The (11-21) surface of CaCu5-type SrCu5 in P6/mmm was studied in r²SCAN, where its surface energy σ equals 1.09 J/m2.
Within r2SCAN+rVV10, the CsRb2TlAt4 (11-26) surface in No. 166 is found to have a surface energy σ of 0.26 J/m2.
the beta-Si3N4 (12-30) surface was studied in r²SCAN, where its surface energy σ equals 2.44 J/m2. As measured, Si3N4 (phase not stated) has a mean surface energy of 1.8 J/m² (powder, clean, not oxidised).
Within r²SCAN, the Rh3PtGe4 (10-1) surface in No. 6 is found to have a surface energy σ of 1.62 J/m2.
the Ba2O (001) surface in No. 129 (terminated by Ba over O) was studied in r2SCAN+rVV10, where its surface energy σ equals 0.24 J/m2.
the cubic BaPtAs (110) surface (terminated by Ba over BaPtAs) was studied in r2SCAN+rVV10, where its surface energy σ equals 0.87 J/m2.
Within r2SCAN+rVV10, the In32P31N (211) surface in No. 215 is found to have a surface energy σ of 1.08 J/m2.
the YIr3 (01-12) surface in No. 166 (terminated by 3 Ir over Y) was studied in r²SCAN, where its surface energy σ equals 2.14 J/m2.